Calculated properties

Mg2CdZnSe4 (space group I-42m); r²SCAN+rVV10; heat capacity per unit mass at constant volume and 298 K: 0.344 J g⁻¹ K⁻¹
SnMnF6 (space group R-3); r²SCAN+U; heat capacity per unit mass at constant volume and 298 K: 0.584 J g⁻¹ K⁻¹
TlKBr4 (space group Pnna); r²SCAN+rVV10; heat capacity per unit mass at constant volume and 298 K: 0.260 J g⁻¹ K⁻¹
CaAu2S4O16 (space group C2/m); r²SCAN; heat capacity per unit mass at constant volume and 298 K: 0.450 J g⁻¹ K⁻¹
Ba5Sb3F (space group I4/mcm); r²SCAN+rVV10; heat capacity per unit mass at constant volume and 298 K: 0.205 J g⁻¹ K⁻¹
Cs2S (space group Pnma); r²SCAN+rVV10; heat capacity per unit mass at constant volume and 298 K: 0.247 J g⁻¹ K⁻¹
VP2O7 (space group C2/c); r²SCAN+U; heat capacity per unit mass at constant volume and 298 K: 0.689 J g⁻¹ K⁻¹
FeSeO4F (space group C2/c); r²SCAN+U; heat capacity per unit mass at constant volume and 298 K: 0.594 J g⁻¹ K⁻¹
LaY3V4O16 (space group C222); r²SCAN; heat capacity per unit mass at constant volume and 298 K: 0.514 J g⁻¹ K⁻¹
Gd2Si2O7 (space group P41212); r²SCAN; heat capacity per unit mass at constant volume and 298 K: 0.394 J g⁻¹ K⁻¹
ScAgSeS (space group R3m); r²SCAN; heat capacity per unit mass at constant volume and 298 K: 0.355 J g⁻¹ K⁻¹
FeSn(PO4)2 (space group P21/m); r²SCAN+U; heat capacity per unit mass at constant volume and 298 K: 0.539 J g⁻¹ K⁻¹
Mg3Ni3MnO8 (space group R-3m); r²SCAN+U; heat capacity per unit mass at constant volume and 298 K: 0.649 J g⁻¹ K⁻¹
V2Sr3H2O5 (space group Immm); r²SCAN; heat capacity per unit mass at constant volume and 298 K: 0.491 J g⁻¹ K⁻¹
SrTm2O4 (space group Pnma); r²SCAN; heat capacity per unit mass at constant volume and 298 K: 0.297 J g⁻¹ K⁻¹
CrVO4-type VPO4 (space group Cmcm); r²SCAN+U; heat capacity per unit mass at constant volume and 298 K: 0.651 J g⁻¹ K⁻¹
MgAg2SiS4 (space group I-4); r²SCAN; heat capacity per unit mass at constant volume and 298 K: 0.443 J g⁻¹ K⁻¹
VLi3O4 (space group Pnma); r²SCAN; heat capacity per unit mass at constant volume and 298 K: 1.04 J g⁻¹ K⁻¹
C10H8CoN6O4S2 (space group P-1); r²SCAN+rVV10; heat capacity per unit mass at constant volume and 298 K: 0.893 J g⁻¹ K⁻¹
HgAsO3 (space group P-31m); r²SCAN; heat capacity per unit mass at constant volume and 298 K: 0.282 J g⁻¹ K⁻¹
VZrF6 (space group Fm-3m); r²SCAN+U; heat capacity per unit mass at constant volume and 298 K: 0.654 J g⁻¹ K⁻¹
SmBS3 (space group Pna2_1); r²SCAN; heat capacity per unit mass at constant volume and 298 K: 0.396 J g⁻¹ K⁻¹
Ag2FeGeSe4 (space group Pmn21); r²SCAN; heat capacity per unit mass at constant volume and 298 K: 0.289 J g⁻¹ K⁻¹
Cu7BaK3S6 (space group C2/m); r²SCAN; heat capacity per unit mass at constant volume and 298 K: 0.447 J g⁻¹ K⁻¹
GeS2O8 (space group C2/c); r²SCAN+rVV10; heat capacity per unit mass at constant volume and 298 K: 0.640 J g⁻¹ K⁻¹
NbAg3Te4 (space group P-43m); r²SCAN+rVV10; heat capacity per unit mass at constant volume and 298 K: 0.208 J g⁻¹ K⁻¹
CsLiBr2 (space group P4/nmm); r²SCAN+rVV10; heat capacity per unit mass at constant volume and 298 K: 0.319 J g⁻¹ K⁻¹
Zn2GeS4 (space group I-42m); r²SCAN; heat capacity per unit mass at constant volume and 298 K: 0.469 J g⁻¹ K⁻¹